Calculated properties

At the r2SCAN level, ScZr2Cu (P4mm) shows a unit-cell volume (4 atoms) of 81.60 Å³.
According to r2SCAN, tetragonal hafnium(IV) oxide has a unit-cell volume (6 atoms) of 66.56 Å³.
According to r2SCAN+SOC, Ba1 Ga1 In1 Pd1 (R3m) has a unit-cell volume (hexagonal axes) of 323.8 Å³, a number of formula units Z of 3 and a volume per atom of 26.98 Å³.
According to EAM (force field), fluorite-type CuAl2 (Fm-3m) has a unit-cell volume of 204.2 Å³ and a number of formula units Z of 4.
According to r2SCAN, Na3AmTa4O12 (Amm2) has a unit-cell volume of 486.0 Å³ and a number of formula units Z of 2.
At the PBEsol level, Hf1 N6 Zr5 (P-6m2) shows a unit-cell volume of 140.6 Å³ and a number of atoms in the cell of 12.
According to r2SCAN, Cd2 Mn1 (P4/mmm) (remark: not the ground state) has a unit-cell volume of 67.80 Å³, a number of atoms in the cell of 3 and a volume per atom of 22.60 Å³.
At the HSE06 level, sodium tetrathioarsenate (Na3AsS4) (Pmn21) shows a unit-cell volume (16 atoms) of 435.9 Å³.
According to r2SCAN, Ni2 Rh4 Ta1 W1 (C2) has a unit-cell volume (48 atoms) of 648.6 Å³ and a volume per atom of 13.51 Å³.
According to PBEsol, Li1 O6 Os1 Y2 (P21/c) has a unit-cell volume (20 atoms) of 224.7 Å³.
At the r2SCAN level, In1 Ir2 Zr1 (Fm-3m) shows a unit-cell volume of 276.9 Å³ and a number of formula units Z of 4.
At the r2SCAN level, Cu2 La2 Ru1 (Cmcm) shows a unit-cell volume (20 atoms) of 437.4 Å³.
At the r2SCAN+rVV10 level, Li2IrTeSe5 (P21/m) shows a unit-cell volume of 854.6 Å³ and a number of formula units Z of 4.
At the r2SCAN+rVV10 level, As1 Ba3 N1 (Pnma) shows a unit-cell volume of 618.2 Å³ and a number of atoms in the cell of 20.
According to PET-MAD-S 1.6 (machine-learned potential), silicon(IV) sulfide (SiS2) (Ibam) has a unit-cell volume of 878.0 Å³ and a number of formula units Z of 12.
At the rVV10+U level, cubic ceric oxide shows a unit-cell volume (12 atoms) of 166.7 Å³ and a volume per atom of 13.89 Å³.
At the r2SCAN level, As2 Sc3 (Pnma) shows a unit-cell volume of 411.0 Å³ and a number of atoms in the cell of 20.
According to PBE, ScLuAl2O6 (I-42m) has a unit-cell volume (20 atoms) of 195.8 Å³ and a volume per atom of 9.789 Å³.
According to PBEsol, S2 Se2 V5 (C2/m) has a unit-cell volume of 258.5 Å³, a number of formula units Z of 2 and a volume per atom of 14.36 Å³.
According to r2SCAN, TiFeNi6 (P4/mmm) has a unit-cell volume of 89.04 Å³, a number of atoms in the cell of 8 and a volume per atom of 11.13 Å³.
According to PBE, Ge7 Pb1 (P3m1) has a unit-cell volume of 210.2 Å³ and a number of formula units Z of 1.
According to PBEsol, Ge2 Mg1 O6 Sn1 (C2/c) has a unit-cell volume of 569.1 Å³ and a number of atoms in the cell of 40.
At the r2SCAN level, aluminum orthoniobate (AlNbO4) (P-4m2) shows a unit-cell volume of 58.99 Å³ and a number of formula units Z of 1.
At the HSE06 level, Ag1 Na1 Se1 (F-43m) shows a unit-cell volume (12 atoms) of 278.8 Å³.